Computed values

formula  symmetry  theory  unit cell volume [Å³]  number of atoms in the cell
B$_{2}$O$_{3}$  Aea2  DFT-HSE06  146.0  20